Calculated properties

We ran r2SCAN+rVV10 on Bi4Te5Se (space group C2/m) and found that its C<sub>abs</sub>/V of a small sphere in water (400–700 nm) is 9.1 μm²/μm³ and its C<sub>abs</sub>/V of a small sphere in water (700–1350 nm) is 2.4 μm²/μm³.